Calculated properties

## BiSbTe3 (space group P2/m, monoclinic)
DFT-LDA results
conventional cell volume (10 atoms): 318.8 Å³

## Y3Os (space group Pnma, orthorhombic)
r2SCAN meta-GGA results
cell volume V (16 atoms): 429.9 Å³

## Ce2TeH4 (space group R-3m, rhombohedral)
MACE-MPA-0 (machine-learned potential) results
unit cell volume (hexagonal axes, Z = 3): 322.2 Å³

## NbCu2 (space group I4/mmm)
r2SCAN meta-GGA results
conventional cell volume (Z = 2): 82.05 Å³

## orthorhombic ZnGeN2 (space group Pna21)
r2SCAN+rVV10 results
volume of the conventional unit cell (16 atoms): 180.3 Å³

## ordered Si0.5Ge0.5 (space group Pm, monoclinic)
PET-OMat-S (machine-learned potential) results
cell volume V: 263.5 Å³
number of atoms in the cell: 12

## ordered GaP0.25Sb0.75 (space group Cmmm, orthorhombic)
DFT (PBEsol) results
volume of the unit cell (16 atoms): 344.0 Å³
volume per atom: 21.50 Å³

## Fe2MnPt (space group Fm-3m, cubic)
MS-PBEl results
conventional cell volume: 209.6 Å³
number of atoms in the cell: 16

## PbCdTe2 (space group P3m1, trigonal)
rVV10 results
unit-cell volume: 284.5 Å³
number of formula units Z: 2

## Zn2PI (space group P-6m2, hexagonal)
DFT (PBEsol) results
volume of the conventional unit cell (4 atoms): 81.66 Å³

## rock salt ZnS (space group Fm-3m, cubic)
PET-OMAD-S (machine-learned potential) results
unit cell volume (Z = 4): 126.4 Å³

## AgGaTe2 (space group P3m1, trigonal)
rVV10 results
conventional cell volume (8 atoms): 245.2 Å³

## W2CoAl3 (space group R-3m, rhombohedral)
EAM (force field) results
remark: doubtful: it relaxed to a cell whose proportions differ from the given one's by over 8%
volume of the unit cell (hexagonal axes, Z = 3): 275.2 Å³

## BaAsP2 (space group P-1, triclinic)
mBEEF results
volume of the unit cell: 212.5 Å³
number of formula units Z: 2

## Mg2NiCu (space group Fm-3m, cubic)
DFT-LDA results
unit cell volume (Z = 4): 218.4 Å³

## YSc2Ge4 (space group Immm, orthorhombic)
PET-OMAD-S (machine-learned potential) results
volume of the unit cell: 273.1 Å³
number of atoms in the cell: 14

## CoRuAlSi (space group Pmma, orthorhombic)
r2SCAN meta-GGA results
unit cell volume: 94.80 Å³
number of formula units Z: 2

## PdNiGe (space group P4/nmm)
r2SCAN meta-GGA results
unit cell volume: 81.03 Å³
number of atoms in the cell: 6
volume per atom: 13.51 Å³

## Ga3AlN4 (space group R-3m, rhombohedral)
PET-OMat-S (machine-learned potential) results
unit-cell volume (hexagonal axes): 226.2 Å³
number of formula units Z: 3

## Sc5Co4Pd (space group P4/mmm, tetragonal)
r2SCAN meta-GGA results
conventional cell volume: 154.6 Å³
number of formula units Z: 1

## TiTa2Nb3N6 (space group P3m1, trigonal)
PET-MAD-S 1.6 (machine-learned potential) results
cell volume: 128.1 Å³
number of formula units Z: 1
volume per atom: 10.68 Å³

## IrB2 (space group Pmmn, orthorhombic)
MACE-MPA-0 (machine-learned potential) results
remark: doubtful: it relaxed to a cell whose proportions differ from the given one's by over 8%
volume of the unit cell (6 atoms): 56.42 Å³

## SbAs3Se6 (space group P2_1/m, monoclinic)
r2SCAN+rVV10 results
conventional cell volume (20 atoms): 513.2 Å³

## Cu2HgSiSe2Te2 (space group Aem2)
DFT (PBEsol) results
cell volume V: 793.5 Å³
number of atoms in the cell: 32

## Hg3Zn5S6Te2 (space group P3m1, trigonal)
Stillinger-Weber (force field) results
volume of the conventional unit cell: 382.3 Å³
number of atoms in the cell: 16
volume per atom: 23.89 Å³

## ZrTi3O8 (space group C222, orthorhombic)
SevenNet-l3i5 (machine-learned potential) results
volume of the conventional unit cell: 300.7 Å³
number of formula units Z: 2

## La4Al4SeS (space group C2/m)
DFT (PBEsol) results
unit cell volume: 504.6 Å³
number of formula units Z: 2
volume per atom: 25.23 Å³

## CuAl2-type CuIn2 (space group I4/mcm, tetragonal)
DFT (PBEsol) results
unit cell volume: 229.7 Å³
number of atoms in the cell: 12

## NiCo2S4 (space group Fd-3m, cubic)
r2SCAN meta-GGA results
unit cell volume (56 atoms): 802.7 Å³

## Pb6CdSTe6 (space group R3m, rhombohedral)
HISS+SOC results
remark: doubtful: this method may have relaxed the cell to another structure than the given one
unit-cell volume (hexagonal axes): 1378 Å³
number of atoms in the cell: 42
volume per atom: 32.80 Å³

## Cu3PS4 (space group Pmn2_1, orthorhombic)
DFT (PBEsol) results
volume of the unit cell: 268.2 Å³
number of atoms in the cell: 16

## ScTiSnN (space group P-3m1, trigonal)
r2SCAN meta-GGA results
unit cell volume: 125.2 Å³
number of formula units Z: 2